Compound; Space group; Theory; Result
Li3Cr4O8; P1; r²SCAN+U; cell volume V (Z = 2) 277.5 Å³
BiAs2GaSe2Te4; Pm; r²SCAN+rVV10; cell volume V (Z = 2) 564.6 Å³
Li2ZnSiS4; C2; GGA-PBEsol; "cell volume V 304.9 Å³; number of atoms in the cell 16"
wurtzite mercury sulfide; P6₃mc; GGA-PBE; "cell volume V 108.0 Å³; number of formula units Z 2; volume per atom 27.00 Å³"
NaAlSe₂; C2/c; HSE; "cell volume V 409.8 Å³; number of atoms in the cell 16"
PdAu₂Cu₉; P3̄m1; MACE-MPA-0 (machine-learned potential); "cell volume V 160.4 Å³; number of formula units Z 1"
RuRhCo₃; Cm; GGA-PBEsol; cell volume V (Z = 2) 114.9 Å³
ZrMoC2; R3m; SevenNet-0 (machine-learned potential); "cell volume V (hexagonal axes, 12 atoms) 142.7 Å³; volume per atom 11.89 Å³"
Y2Au2Sn; P42/mnm; r²SCAN+rVV10; cell volume V (Z = 4) 459.8 Å³
ThIrZn; P6̄2m; r²SCAN; "cell volume V 184.0 Å³; number of atoms in the cell 9; volume per atom 20.44 Å³"
TiSn₃O₈; Cmmm; r²SCAN; "cell volume V 280.1 Å³; number of atoms in the cell 24"
Fr₅Rb₃H₈; R3̄m; r²SCAN+rVV10; "cell volume V (hexagonal axes) 1459 Å³; number of atoms in the cell 48"